Calculated properties

aluminum selenide (space group #109)
functional: r2SCAN+rVV10
net moment: 0.00 μB/formula unit

MnNiSi (space group Pnma)
functional: r²SCAN
net moment: 3.1 μB/formula unit

FeMoP (space group #189)
functional: r²SCAN
net moment: 0.00 μB/formula unit

MoVCaSrO6 (space group #4)
functional: r2SCAN+U
net moment: 0.00 μB/formula unit